DFT results

| Formula | Symmetry | Theory | Result |
|---|---|---|---|
| Au1 Ge1 S1 | No. 29 | r²SCAN | imaginary dielectric function ε2 (interband only) at 3 eV 12; imaginary dielectric function ε2 (interband only) at 5 eV 6.4 |
| Ir4Zn2InSn | P4/mmm | r²SCAN | imaginary dielectric function ε2 (interband only) at 3 eV 12; imaginary dielectric function ε2 (interband only) at 5 eV 5.7 |
| Ag1 Cu1 Hf4 | No. 123 | r²SCAN | imaginary dielectric function ε2 (interband only) at 3 eV 20; imaginary dielectric function ε2 (interband only) at 5 eV 7.6 |
| Ge2 La1 Li1 | No. 62 | r²SCAN | imaginary dielectric function ε2 (interband only) at 0.5 eV 17; imaginary dielectric function ε2 (interband only) at 0.75 eV 20; imaginary dielectric function ε2 (interband only) at 1 eV 18; imaginary dielectric function ε2 (interband only) at 1.25 eV 17; imaginary dielectric function ε2 (interband only) at 1.5 eV 16; imaginary dielectric function ε2 (interband only) at 2 eV 16 |
| Au3 Ga2 La2 | No. 63 | r²SCAN | imaginary dielectric function ε2 (interband only) at 3 eV 10; imaginary dielectric function ε2 (interband only) at 5 eV 7.3 |
| La1 Mn2 Ni3 | No. 191 | r²SCAN | imaginary dielectric function ε2 (interband only) at 3 eV 16; imaginary dielectric function ε2 (interband only) at 5 eV 6.9 |
| Fe2 Mo1 Pt1 | No. 119 | r²SCAN | imaginary dielectric function ε2 (interband only) at 0.5 eV 71; imaginary dielectric function ε2 (interband only) at 0.75 eV 51; imaginary dielectric function ε2 (interband only) at 1 eV 43; imaginary dielectric function ε2 (interband only) at 1.25 eV 37; imaginary dielectric function ε2 (interband only) at 1.5 eV 33; imaginary dielectric function ε2 (interband only) at 2 eV 32 |
| Fe1 Mn1 Ta1 Ti1 | No. 216 | r²SCAN | imaginary dielectric function ε2 (interband only) at 3 eV 28; imaginary dielectric function ε2 (interband only) at 5 eV 20 |
| Cu2 Se1 | No. 12 | r²SCAN+rVV10 | imaginary dielectric function ε2 (interband only) at 0.5 eV 3.9; imaginary dielectric function ε2 (interband only) at 0.75 eV 3.8; imaginary dielectric function ε2 (interband only) at 1 eV 4.1; imaginary dielectric function ε2 (interband only) at 1.25 eV 5.6; imaginary dielectric function ε2 (interband only) at 1.5 eV 9.6; imaginary dielectric function ε2 (interband only) at 2 eV 16 |
| Ag2 Al1 Ga6 | No. 146 | r²SCAN | imaginary dielectric function ε2 (interband only) at 0.5 eV 175; imaginary dielectric function ε2 (interband only) at 0.75 eV 128; imaginary dielectric function ε2 (interband only) at 1 eV 80; imaginary dielectric function ε2 (interband only) at 1.25 eV 66; imaginary dielectric function ε2 (interband only) at 1.5 eV 49; imaginary dielectric function ε2 (interband only) at 2 eV 27 |
| Hf1 Se6 Zr3 | No. 12 | r²SCAN | imaginary dielectric function ε2 (interband only) at 3 eV 4.0; imaginary dielectric function ε2 (interband only) at 5 eV 8.6 |
| Hf2 Pd9 Te1 | No. 123 | r²SCAN | imaginary dielectric function ε2 (interband only) at 3 eV 20; imaginary dielectric function ε2 (interband only) at 5 eV 8.4 |